compound	symmetry	functional	electron mass (in the ab plane) [m_e]	electron mass (along c) [m_e]
tantalum cobalt antimonide Ta4Co5Sb5	I-4, No. 82	r²SCAN	1.7	1.6